Calculated properties

Q: What does r2SCAN+rVV10 give for the silver mercury iodide Ag2Hg2I3 [C2/m]?
A: The daylight through a 10 nm film is 76 %, the width of hyperbolic range is 0.89 eV and the mean interband ε2 from 800 to 2500 nm is 1.5.

Task: estimate the r²SCAN result for the Sr-Ag-Au-Zn compound SrAgAuZn [R3m].
Answer: daylight through a 10 nm film 49 %, width of hyperbolic range 0.00 eV and mean interband ε2 from 800 to 2500 nm 34

Q: What does r²SCAN give for the strontium hafnium nitride SrHf3N4 [P63/mmc]?
A: The daylight through a 10 nm film is 82 %, the width of hyperbolic range is 0.15 eV and the mean interband ε2 from 800 to 2500 nm is 14.

Task: estimate the r²SCAN result for the Ca-Zn compound Ca5Zn [P4/mmm].
Answer: daylight through a 10 nm film 63 %, width of hyperbolic range 0.00 eV and mean interband ε2 from 800 to 2500 nm 20

Q: What does r²SCAN give for the lanthanum hafnium nitride LaHf4N6 [Cmcm]?
A: The daylight through a 10 nm film is 85 %, the width of hyperbolic range is 0.52 eV and the mean interband ε2 from 800 to 2500 nm is 9.3.

Q: What does r2SCAN+rVV10 give for TiSbS4 [C2/m]?
A: The daylight through a 10 nm film is 59 %, the width of hyperbolic range is 0.48 eV and the mean interband ε2 from 800 to 2500 nm is 4.8.

Task: estimate the r2SCAN+rVV10 result for SrY2Se3 [Immm].
Answer: daylight through a 10 nm film 87 %, width of hyperbolic range 0.00 eV and mean interband ε2 from 800 to 2500 nm 7.0

Q: What does r²SCAN give for the Sr-Ag compound SrAg [Pnma]?
A: The daylight through a 10 nm film is 46 %, the width of hyperbolic range is 0.00 eV and the mean interband ε2 from 800 to 2500 nm is 31.